Computed values

r2SCAN+U gives GeVO(PO4) (P2_1/c, monoclinic) a cell volume V of 374.7 Å³, a number of atoms in the cell of 32 and a volume per atom of 11.71 Å³.
optB86b-vdW predicts that K2PdS2 (Immm, orthorhombic) has a cell volume V (10 atoms) of 238.0 Å³.
r2SCAN+rVV10 predicts that CsCuO (I4/mmm, tetragonal) has a cell volume V of 570.0 Å³ and a number of atoms in the cell of 24.
r2SCAN+D3(BJ) gives PtTeS (P3m1, trigonal) a cell volume V of 62.48 Å³ and a number of atoms in the cell of 3.
GGA-PBE gives SrAl2SnO6 (R3, rhombohedral) a cell volume V (hexagonal axes) of 332.1 Å³ and a number of atoms in the cell of 30.
r2SCAN+rVV10 gives HgBH3Te (I-4, tetragonal) a cell volume V (Z = 8) of 827.0 Å³ and a volume per atom of 17.23 Å³.
optB88-vdW gives ZrTi3O8 (C222) a cell volume V of 296.3 Å³, a number of formula units Z of 2 and a volume per atom of 12.35 Å³.
PET-MAD-S 1.6 (machine-learned potential) gives ZnO a cell volume V (Z = 2) of 47.22 Å³.
r2SCAN meta-GGA gives BaSrIn2P2 (Imma, orthorhombic) a cell volume V of 749.0 Å³ and a number of formula units Z of 4.
EAM (force field) gives PdAuPb4 (I422) (remark: doubtful: it relaxed to a cell whose proportions differ from the given one's by over 8%) a cell volume V (Z = 2) of 308.3 Å³.
r2SCAN+rVV10 predicts that C9H11NO4S (P2_1, monoclinic) has a cell volume V (52 atoms) of 487.8 Å³.
OFR2 gives bcc Sn a cell volume V (2 atoms) of 52.28 Å³.